Calculated properties

| Formula | Space group | Theory | Resistivity times mean free path, ρλ (mean over directions) [10⁻¹⁶ Ω m²] | Resistivity times mean free path, ρλ (in the basal plane) [10⁻¹⁶ Ω m²] | Resistivity times mean free path, ρλ (along c) [10⁻¹⁶ Ω m²] | Poisson's ratio (Hill average) | Longitudinal speed of sound in a polycrystal [km/s] | Transverse speed of sound in a polycrystal [km/s] |
|---|---|---|---|---|---|---|---|---|
| ZrNbMo | P3m1 | DFT (PBEsol) | 6.545 | 6.797 | 6.093 | 0.406 | 4.880 | 1.944 |
| TaNbAl | I4mm | DFT (PBEsol) | 9.854 | 11.66 | 7.524 | 0.343 | 4.997 | 2.444 |